Computed values

TaPtGa (F-43m), uniaxially strained by -2% along [110] by rMGGAC => calculated band gap Eg 1.09 eV